{"formula": "IrSbP", "sg": "Pc", "xc": "r2SCAN+rVV10", "net magnetic moment μ [μB/atom]": 0.00}
{"formula": "strontium aluminum telluride SrAl₂Te₄", "sg": "I422, #97", "xc": "r2SCAN+rVV10", "net magnetic moment μ [μB/atom]": 0.00}
{"formula": "Sr-Ca-Ni compound Sr₉Ca₉Ni₂", "sg": "R3m, #160", "xc": "r2SCAN", "net magnetic moment μ [μB/atom]": 0.00}
{"formula": "titanium antimonide Ti₂Sb", "sg": "I4/mmm, #139", "xc": "r2SCAN", "net magnetic moment μ [μB/atom]": 0.00}